Computed values

crystal & space group & functional & result \\
\hline
A15 V$_3$Si & Pm$\bar{3}$n & SevenNet-0 (machine-learned potential) & conventional cell volume 104.4 Å³; number of formula units Z 2; volume per atom 13.04 Å³ \\
Cu$_2$SiS$_2$Te & Imm2 & PET-OMat-S+D3(BJ) (machine-learned potential) & volume of the unit cell 234.9 Å³; number of atoms in the cell 12; volume per atom 19.57 Å³ \\